Calculated properties

We ran r2SCAN on orthorhombic Ca2 I1 O6 Rb1 (space group Pnnm, No. 58) and found that its mean Rb Bader volume is 23.8 Å³, its mean Ca Bader volume is 12.8 Å³, its mean I Bader volume is 8.4 Å³ and its mean O Bader volume is 15.4 Å³.
We ran r2SCAN on tetragonal Fe1 Nb1 Rh14 (space group P4/mmm, No. 123) and found that its mean Nb Bader volume is 11.6 Å³, its mean Fe Bader volume is 10.1 Å³ and its mean Rh Bader volume is 14.3 Å³.
We ran r2SCAN on tetragonal F8 K1 Os1 (space group P4/nmm, No. 129) and found that its mean K Bader volume is 19.8 Å³, its mean Os Bader volume is 8.2 Å³ and its mean F Bader volume is 13.1 Å³.
We ran r2SCAN on monoclinic Pd1 Pt2 Zn1 (space group P21/m, No. 11) and found that its mean Pd Bader volume is 15.0 Å³, its mean Pt Bader volume is 16.7 Å³ and its mean Zn Bader volume is 10.5 Å³.
We ran r2SCAN+rVV10 on trigonal Ce2 Cs2 S3 Se1 (space group P3m1, No. 156) and found that its mean Cs Bader volume is 37.5 Å³, its mean Ce Bader volume is 21.1 Å³, its mean Se Bader volume is 37.9 Å³ and its mean S Bader volume is 34.2 Å³.
We ran r2SCAN+U on trirutile NiTa2O6 and found that its mean Ni Bader volume is 8.9 Å³, its mean Ta Bader volume is 8.9 Å³ and its mean O Bader volume is 12.5 Å³.
We ran r2SCAN on Zn3V2TeO10 (space group P21/c) and found that its mean Zn Bader volume is 9.9 Å³, its mean V Bader volume is 7.5 Å³, its mean Te Bader volume is 17.4 Å³ and its mean O Bader volume is 15.1 Å³.
When Sc6RuZn3 (space group P21/m) is calculated with r2SCAN, the mean Sc Bader volume is 12.9 Å³, the mean Ru Bader volume is 32.3 Å³ and the mean Zn Bader volume is 27.4 Å³.
We ran r2SCAN on monoclinic Am4 O9 S4 Ti4 (space group Cm, No. 8) and found that its mean Am Bader volume is 17.6 Å³, its mean Ti Bader volume is 8.0 Å³, its mean O Bader volume is 12.6 Å³ and its mean S Bader volume is 24.1 Å³.
We ran r2SCAN+U on orthorhombic BaCoCm2O5 (space group Immm, No. 71) and found that its mean Ba Bader volume is 23.8 Å³, its mean Co Bader volume is 8.9 Å³, its average Bader volume of Cm is 17.0 Å³ and its mean O Bader volume is 13.1 Å³.
We ran r2SCAN on ε-TaN (space group P-62m, No. 189) and found that its mean Ta Bader volume is 12.6 Å³ and its mean N Bader volume is 10.1 Å³.
When scheelite-type LaAsO4 is calculated with r2SCAN, the mean La Bader volume is 17.7 Å³, the mean As Bader volume is 7.1 Å³ and the mean O Bader volume is 13.8 Å³.
When rhombohedral Br6 Ce1 Cs1 In2 (space group R3, No. 146) is calculated with r2SCAN+U, the mean Cs Bader volume is 40.3 Å³, the mean Ce Bader volume is 21.6 Å³, the mean In Bader volume is 33.5 Å³ and the mean Br Bader volume is 43.9 Å³.
We ran r2SCAN+rVV10 on triclinic C26H26Cl4P2W (space group P-1, No. 2) and found that its mean W Bader volume is 13.7 Å³, its mean C Bader volume is 11.7 Å³, its mean P Bader volume is 11.0 Å³, its mean H Bader volume is 6.6 Å³ and its mean Cl Bader volume is 29.8 Å³.
We ran r2SCAN on rhombohedral Au2 Na6 Pd1 (space group R-3m, No. 166) and found that its mean Na Bader volume is 11.5 Å³, its mean Pd Bader volume is 39.6 Å³ and its mean Au Bader volume is 53.0 Å³.
When triclinic C10H11Br3N4NiO (space group P-1, No. 2) is calculated with r2SCAN+rVV10, the mean Ni Bader volume is 9.6 Å³, the mean C Bader volume is 9.9 Å³, the mean O Bader volume is 16.6 Å³, the mean N Bader volume is 13.2 Å³, the mean H Bader volume is 5.6 Å³ and the mean Br Bader volume is 38.4 Å³.